Computed values

r2SCAN meta-GGA predicts that tetragonal strontium iridium tin arsenide SrIr2SnAs (P4/nmm, No. 129) has a volumetric mass density of 11.02 g/cc, a decomposition energy ΔEd (compound minus competing phases) of 58 meV atom⁻¹, a cohesion energy of 5.02 eV/atom and a DOS(EF) of 0.58 per eV per atom.

r²SCAN+rVV10 gives KTaB2O6 (Pna21) a volumetric mass density of 4.38 g/cc, a decomposition energy ΔEd (compound minus competing phases) of 21 meV atom⁻¹ and a cohesion energy of 6.66 eV/atom.

r2SCAN meta-GGA predicts that monoclinic sodium copper manganese oxide Na4CuMn5O10 (C2/m, No. 12) has a volumetric mass density of 4.56 g/cc, a decomposition energy ΔEd (compound minus competing phases) of 48 meV atom⁻¹ and a cohesion energy of 4.55 eV/atom.

r²SCAN+rVV10 predicts that TmAg2AsS4 (P2) has a volumetric mass density of 5.88 g/cc and a decomposition energy ΔEd (compound minus competing phases) of 47 meV atom⁻¹.

r2SCAN meta-GGA predicts that monoclinic B2BaMgO5 (C2, No. 5) has a volumetric mass density of 3.70 g/cc, a decomposition energy ΔEd (compound minus competing phases) of 23 meV atom⁻¹ and a cohesion energy of 6.28 eV/atom.

r2SCAN meta-GGA gives tetragonal intermetallic SrPtPb3 (I4mm, No. 107) a volumetric mass density of 10.25 g/cc, a decomposition energy ΔEd (compound minus competing phases) of 23 meV atom⁻¹, a cohesion energy of 3.65 eV/atom and a DOS(EF) of 0.35 per eV per atom.

DFT (PBEsol) gives ZB AsGa (-1% isotropic strain within the (001) plane) a volumetric mass density of 5.349 g/cc, an average nearest-neighbour interatomic distance of 2.443 Å, a shortest Ga–X distance (X in the first shell) of 2.443 Å, a maximum distance from Ga to its first-shell neighbors of 2.443 Å and an out-of-plane strain normal to (001) of 0.886 %. Experiment gives unstrained AsGa (F-43m) a density of 5.32 g/cm³ (semi-insulating).

r2SCAN meta-GGA gives CsBaAlF6 (F-43m) a volumetric mass density of 4.64 g/cc and a cohesion energy of 5.10 eV/atom.

r2SCAN meta-GGA predicts that PdAl (P213) has a volumetric mass density of 7.70 g/cc, a decomposition energy ΔEd (compound minus competing phases) of -92 meV atom⁻¹, a cohesion energy of 4.77 eV/atom and a DOS(EF) of 0.25 per eV per atom. Measurements on PdAl (rhombohedral, R-3) find a density of 7.75 g/cm³ (298 K, X-ray density, X-ray diffraction).

optB86b-vdW predicts that monoclinic Br5HIZr2 (Cm, No. 8) has a volumetric mass density of 4.65 g/cc and a decomposition energy ΔEd (compound minus competing phases) of 25 meV atom⁻¹.

r2SCAN meta-GGA predicts that tetragonal scandium vanadium arsenide ScVAs (I4/mmm, No. 139) has a volumetric mass density of 5.73 g/cc, a decomposition energy ΔEd (compound minus competing phases) of 74 meV atom⁻¹, a cohesion energy of 4.84 eV/atom and a DOS(EF) of 0.63 per eV per atom.

vdW-DF-cx gives cubic perovskite CaF3K a volumetric mass density of 2.59 g/cc and a decomposition energy ΔEd (compound minus competing phases) of 24 meV atom⁻¹. In experiments on CaF3K (Pnma), the density is 2.67 g/cm³ (single crystal, laser host, lightly Yb-doped).